We ran r2SCAN+rVV10 on Sr3PbBr6Cl2 in C2/m and found that its electron density of states mass is 1.3 m_e, its effective density of conduction states at 300 K is 3.6e+19 per cm³, its distance to the next conduction band is 0.40 eV, its hole mass is 2.2 m_e, its hole density of states mass is 2.7 m_e and its effective density of valence states at 300 K is 1.1e+20 per cm³.
When CeMn4Al8 in I4/mmm is calculated with DFT-r2SCAN (remark: metallic, and in good metals electrons carry most of the heat), the bulk over shear modulus is 1.12, the longitudinal sound speed is 6.41 km/s, the transverse sound speed is 4.09 km/s, the mean sound speed is 4.50 km/s, the Debye temperature is 533 K and the minimum lattice thermal conductivity is 1.3 W/(m K).